DFT results

With r2SCAN+U+rVV10, we obtain for monoclinic H3O2Fe2As3F20 (space group C2/m) a unit-cell volume (Z = 4) of 1598 Å³. With EAM (force field), we obtain for hexagonal Pt2NiCo (space group P-6m2) a unit-cell volume of 100.8 Å³ and a number of atoms in the cell of 8. Calculations on hexagonal titanium diboride with r2SCAN meta-GGA yield a unit-cell volume (Z = 1) of 25.53 Å³. Calculations on LiTiRhSi (space group F-43m) with r2SCAN meta-GGA yield a unit-cell volume of 209.6 Å³, a number of formula units Z of 4 and a volume per atom of 13.10 Å³. Calculations on trigonal HfSSe (space group P-3m1) with PBE+D3(BJ) yield a unit-cell volume of 137.7 Å³, a number of atoms in the cell of 6 and a volume per atom of 22.94 Å³. With r2SCAN meta-GGA, we obtain for tetragonal CuCo2Ti3 (space group P4/mmm) a unit-cell volume (Z = 1) of 82.23 Å³. Calculations on hexagonal PdTiGe (space group P-62m) with HSE12s yield a unit-cell volume (Z = 3) of 138.2 Å³ and a volume per atom of 15.36 Å³. With r2SCAN meta-GGA, we obtain for rhombohedral Zn15Ni2Lu2 (space group R-3m) a unit-cell volume (hexagonal axes) of 839.0 Å³ and a number of formula units Z of 3.